[r2SCAN+rVV10 with HSE06 band edges] Li2Ba2SbAs (No. 187), point defect La_{Ba} (remark: further charges may be stable): unpaired electrons (charge +1) = 0.00, unpaired electrons (charge 0) = 1